r2SCAN+rVV10 with HSE06 band edges gives P on S's site in SrS3 (Aea2) (site 4a at 0 0 0.46) a spectral width of the emission at T = 300 K (e⁻ capture, initial q = 0) of 0.38 eV.
r2SCAN+rVV10 with HSE06 band edges predicts that v_S in Sr₆SeS₅ (C2/m) (on the 4g position, fractional coordinates 0, 0.33, 0) (remark: further charges may be stable) has a spectral width of the emission at T = 300 K (e⁻ capture, initial q = +2) of 0.39 eV.
r2SCAN+rVV10 with HSE06 band edges gives Ga vacancy in CaGa2Se4 (I422) a spectral width of the emission at T = 300 K (e⁻ capture, initial q = -2) of 0.39 eV.
r2SCAN with HSE06 band edges predicts that V on Sb's site in Sr2SmSbO6 (P21/c) (remark: further charges may be stable) has a spectral width of the emission at T = 300 K (h⁺ capture, initial q = -1) of 0.63 eV.
r2SCAN with HSE06 band edges gives v_Ge in ordered Sn₀.₂₅Ge₀.₇₅O₂ (Immm) (Wyckoff site 2b, x = 0, y = 0.5, z = 0.5) (remark: further charges may be stable) a spectral width of the emission at T = 300 K (e⁻ capture, initial q = -1) of 0.42 eV.
r2SCAN+rVV10 with HSE06 band edges gives v_Ga in La₃ZnGaSe₇ (P6₃) (remark: further charges may be stable) a spectral width of the emission at T = 300 K (e⁻ capture, initial q = -2) of 0.35 eV.
r2SCAN with HSE06 band edges gives v_F in SrCF (C2/m) a spectral width of the emission at T = 300 K (h⁺ capture, initial q = 0) of 0.60 eV.
r2SCAN+rVV10 with HSE06 band edges predicts that F_Te in AgAlTe₂ (I4̄2d) has a spectral width of the emission at T = 300 K (h⁺ capture, initial q = 0) of 0.46 eV.
HSE gives V on Nb's site in InNbO4 (P2/c) a spectral width of the emission at T = 300 K (h⁺ capture, initial q = -1) of 0.68 eV.
r2SCAN with HSE06 band edges gives v_O in NaPrO₂ (I4₁/amd) (remark: further charges may be stable) a spectral width of the emission at T = 300 K (e⁻ capture, initial q = +2) of 0.55 eV.
r2SCAN with HSE06 band edges predicts that N_S in arsenopyrite-type FeSbS (remark: further charges may be stable) has a spectral width of the emission at T = 300 K (h⁺ capture, initial q = -1) of 0.24 eV.
r2SCAN with HSE06 band edges gives Ti_Al in LiAlSi₂O₆ (C2/c) a spectral width of the emission at T = 300 K (h⁺ capture, initial q = 0) of 0.82 eV.
r2SCAN with HSE06 band edges predicts that v_S in defect chalcopyrite ZnGa₂S₄ (remark: further charges may be stable) has a spectral width of the emission at T = 300 K (e⁻ capture, initial q = +2) of 0.56 eV.
r2SCAN with HSE06 band edges predicts that F on O's site in Hf7TiO16 (P1) (site 1a at 0.35 0.71 0.39) (remark: further charges may be stable) has a spectral width of the emission at T = 300 K (h⁺ capture, initial q = 0) of 0.60 eV.
r2SCAN with HSE06 band edges gives v_As in ordered GaAs₀.₂₅P₀.₇₅ (P4̄3m) (remark: further charges may be stable) a spectral width of the emission at T = 300 K (h⁺ capture, initial q = 0) of 0.39 eV.
r2SCAN with HSE06 band edges gives N on O's site in Ge2ON2 (Cmc21) a spectral width of the emission at T = 300 K (e⁻ capture, initial q = 0) of 0.64 eV.
r2SCAN with HSE06 band edges predicts that C vacancy in ScAlCO (P63mc) (remark: further charges may be stable) has a spectral width of the emission at T = 300 K (h⁺ capture, initial q = +1) of 0.42 eV.
r2SCAN with HSE06 band edges gives Si_Mg in Cu₂MgSiS₄ (I4̄2m) a spectral width of the emission at T = 300 K (e⁻ capture, initial q = +1) of 0.45 eV.
r2SCAN+rVV10 with HSE06 band edges predicts that v_P in Ba₃In₂P₄ (C2/c) (8f site, fractional coordinates 0.16, 0.09, 0.57) has a spectral width of the emission at T = 300 K (h⁺ capture, initial q = 0) of 0.33 eV.
r2SCAN with HSE06 band edges predicts that Si_Mg in MgSiP₂ (Pna2₁) (remark: further charges may be stable) has a spectral width of the emission at T = 300 K (h⁺ capture, initial q = +1) of 0.31 eV.
r2SCAN with HSE06 band edges gives Se on Al's site in Al2Se3 (Cc) (site 4a at 0 0.07 0) (remark: further charges may be stable) a spectral width of the emission at T = 300 K (h⁺ capture, initial q = -3) of 0.33 eV.
r2SCAN with HSE06 band edges gives C_O in cubic perovskite SrSiO₃ (remark: further charges may be stable) a spectral width of the emission at T = 300 K (h⁺ capture, initial q = -1) of 0.72 eV.
r2SCAN with HSE06 band edges gives v_Ga in ordered Ga₁.₅Al₀.₅O₃ (R3̄) (crystallographic site 6c, frac. coords. [0, 0, 0.32]) a spectral width of the emission at T = 300 K (e⁻ capture, initial q = -2) of 0.75 eV.
r2SCAN with HSE06 band edges predicts that v_Ca in ordered CaHf₀.₅Zr₀.₅O₃ (P2₁/c) (remark: further charges may be stable) has a spectral width of the emission at T = 300 K (e⁻ capture, initial q = -1) of 0.69 eV.
r2SCAN with HSE06 band edges gives Cl_S in Zn₃P₂S₈ (P4̄n2) (8i site at (0.03, 0.24, 0.37)) (remark: further charges may be stable) a spectral width of the emission at T = 300 K (e⁻ capture, initial q = 0) of 0.58 eV.
HSE predicts that Luᵢ in BaLu₂O₄ (Pnma) has a spectral width of the emission at T = 300 K (h⁺ capture, initial q = +2) of 0.42 eV.
HSE predicts that v_Al in ordered Ga₀.₂₅Al₁.₇₅O₃ (R3̄) (18f site, fractional coordinates 0.0, 0.5, 0.15) has a spectral width of the emission at T = 300 K (e⁻ capture, initial q = -2) of 0.85 eV.
r2SCAN with HSE06 band edges predicts that Zr on Y's site in YBi(PO4)2 (I-4m2) has a spectral width of the emission at T = 300 K (h⁺ capture, initial q = 0) of 0.74 eV.
r2SCAN+rVV10 with HSE06 band edges predicts that K_Ba in Ba₂CaTe₃ (P3̄m1) (remark: further charges may be stable) has a spectral width of the emission at T = 300 K (e⁻ capture, initial q = 0) of 0.32 eV.
r2SCAN+rVV10 with HSE06 band edges gives Cr_Sc in ScSbTe₃ (Pnma) a spectral width of the emission at T = 300 K (h⁺ capture, initial q = -1) of 0.27 eV.
r2SCAN with HSE06 band edges predicts that V on Nb's site in Sr2DyNbO6 (P21/c) (remark: further charges may be stable) has a spectral width of the emission at T = 300 K (h⁺ capture, initial q = -1) of 0.62 eV.